First-principles data

Compound & Space group & Method & Result \\
\hline
Cl6 Rb2 Se1 & Fm$\bar{3}$m, cubic & SCAN & volume of the unit cell 982.4 Å³; number of formula units Z 4 \\
B4 Ga1 N3 P2 & R3m, rhombohedral & PBEsol & unit cell volume (hexagonal axes, 30 atoms) 277.6 Å³ \\
Hf2Zr2C3N & R-3m & PBEsol & volume of the conventional unit cell (hexagonal axes) 295.0 Å³; number of atoms in the cell 24; volume per atom 12.29 Å³ \\
O4 Zn3 & Fd$\bar{3}$m, cubic & PBEsol & volume of the conventional unit cell 594.1 Å³; number of formula units Z 8 \\
Cl2 H1 K1 & R$\bar{3}$m, rhombohedral & r2SCAN+D3(BJ) & unit cell volume (hexagonal axes) 353.3 Å³; number of atoms in the cell 12 \\
Er1 H1 Po1 & P$\bar{6}$m2, hexagonal & r2SCAN & unit cell volume (Z = 1) 60.33 Å³; volume per atom 20.11 Å³ \\
Al3 In1 O4 & Amm2, orthorhombic & PBEsol & volume of the conventional unit cell 224.6 Å³; number of formula units Z 2 \\
LaY5Ag4 & P4/mmm & r2SCAN & unit-cell volume 262.0 Å³; number of atoms in the cell 10 \\